r²SCAN predicts that CuNbSe2 (space group P63mc) has a R(450 nm) of 39 %, a R(550 nm) of 40 %, a R(633 nm) of 45 % and a R(650 nm) of 45 %.